compound; symmetry; functional; remark; formation energy [eV/atom]
C20H15N3O2; P-1; r2SCAN+rVV10; -; -0.08
LaPd2SnSb; P4/nmm; r2SCAN; -; -0.96
CoNi5Ir; I4mm; OFR2; doubtful: it includes the strain energy of another functional's geometry; 0.06
Y3SbTe2; P-3m1; PET-OMat-S (machine-learned potential); -; -1.30
C16H18CuN4O12; P-1; r2SCAN+rVV10; -; -0.57
Pb3MgS2Se2; R-3m; TPSS; doubtful: it includes the strain energy of another functional's geometry; -0.77
Ag2TeSe2; C2/m; r2SCAN+rVV10; -; 0.00
intermetallic Y2CuSn3; Fmmm; r2SCAN; -; -0.51